compound; symmetry; theory; result
inverse perovskite Sc3InN; -; PET-MAD-S 1.6 (machine-learned potential); unit cell volume (Z = 1) 88.31 Å³
ZrIr2Zn; Fm-3m; DFT-r2SCAN; unit cell volume (16 atoms) 250.3 Å³